Computed values

formula  symmetry  theory  remark  photon energy at which the direct absorption coefficient reaches 1 μm⁻¹ [eV]  calculated offset of the absorption onset above the band gap [eV]  photon energy at which the direct absorption coefficient reaches 10 μm⁻¹ [eV]  direct absorption coefficient at 589 nm [per μm]  limiting efficiency of a 0.5-micrometre-thick solar cell based on the direct absorption spectrum [%]
ScYBaO₄  Pnma, orthorhombic  r2SCAN shifted to the HSE06 gap  -  5.65  0.37  6.11  0.00  0.0
ZrLu₂O₅  Cmcm, orthorhombic  r2SCAN shifted to the HSE06 gap  -  6.21  0.41  6.64  0.00  0.0
Li₂KSbI₆  R-3, rhombohedral  r2SCAN shifted to the HSE06 gap + SOC  -  3.05  0.07  3.05  0.00  3.9
C₃₂H₃₀N₄O₁₀  P-1, triclinic  r2SCAN+rVV10 shifted to the HSE06 gap  -  3.79  0.09  4.09  0.00  0.3
Fr2BrCl7  I4/mmm  r2SCAN+rVV10 shifted to the HSE06 gap  -  2.90  0.00  2.93  0.00  5.8
Ti₂Mg₃O₇  Cmc2₁, orthorhombic  r2SCAN shifted to the HSE06 gap  -  4.70  0.15  4.86  0.00  0.0
wurtzite magnesium telluride  -  r2SCAN+rVV10 shifted to the HSE06 gap  -  3.40  0.03  4.34  0.00  1.6
CsS₂AtO₈  C2/m, monoclinic  r2SCAN shifted to the HSE06 gap  -  4.38  0.42  4.63  0.00  0.0
H6TeO6  P21/c  r2SCAN+rVV10 shifted to the HSE06 gap  -  6.06  0.55  6.57  0.00  0.0
BaRb₂P₂O₆  C2/m, monoclinic  r2SCAN shifted to the HSE06 gap  -  6.42  0.42  7.05  0.00  0.0
PrGeBO₅  P3₁, trigonal  r2SCAN shifted to the HSE06 gap  4f levels left out  6.59  0.55  7.23  0.00  0.0
Y(NH3)Br3  P-1  r2SCAN+rVV10 shifted to the HSE06 gap  -  5.23  0.21  5.51  0.00  0.0